Calculated properties

PET-OMat-S (machine-learned potential) run on Sc2AgSn (Fm-3m) finished: volume of the unit cell = 343.5 Å³, number of formula units Z = 4, volume per atom = 21.47 Å³
r2SCAN run on Ag2 Au1 In2 Pd2 (C2/m, no. 12) finished: volume of the unit cell (14 atoms) = 248.6 Å³, volume per atom = 17.76 Å³
r2SCAN run on ordered Hg0.6Zn0.4Se (Cm, no. 8) finished: volume of the unit cell = 532.5 Å³, number of atoms in the cell = 20
PBEsol run on Hg3 N2 V12 Zn1 (I4mm, no. 107) finished: volume of the unit cell = 465.4 Å³, number of atoms in the cell = 36
PBEsol run on Al1 In2 P3 (Imm2, no. 44) finished: volume of the unit cell (Z = 2) = 282.8 Å³
r2SCAN+U run on Au1 F3 Fe2 (C2, no. 5) finished: volume of the unit cell = 241.4 Å³, number of formula units Z = 2
r2SCAN run on Co1 Nb1 Pt2 (P4/mmm, no. 123) finished: volume of the unit cell = 58.52 Å³, number of atoms in the cell = 4
r2SCAN+rVV10 run on Sb8 Te3 (R-3m, no. 166) finished: volume of the unit cell (hexagonal axes, 33 atoms) = 1042 Å³
r2SCAN run on Na2NbPdAs2 (Pccm) finished: volume of the unit cell (12 atoms) = 247.9 Å³
non-SCC DFTB (tight binding) run on orthorhombic tridymite (silica) (C2221, no. 20) finished: volume of the unit cell (Z = 8) = 333.8 Å³
rev-vdW-DF2 run on dipotassium oxide (R-3m, no. 166) finished: volume of the unit cell (hexagonal axes) = 441.0 Å³, number of atoms in the cell = 18
r2SCAN+D3(BJ)-ATM run on As2 Cd1 O2 Y2 Zn1 (P-4m2, no. 115) finished: volume of the unit cell = 143.1 Å³, number of formula units Z = 1
HSE06 run on Ca1 F6 Hf1 (P-31c, no. 163) finished: volume of the unit cell = 291.2 Å³, number of atoms in the cell = 16
HSE06 run on ordered GaSb0.2As0.8 (I-4m2, no. 119) finished: volume of the unit cell = 481.7 Å³, number of atoms in the cell = 20
r2SCAN+rVV10 run on C12H8N2O5 (C2/c) finished: volume of the unit cell (Z = 4) = 1071 Å³
SevenNet-0 (machine-learned potential) run on L12 Ni3Ga finished: volume of the unit cell (4 atoms) = 45.75 Å³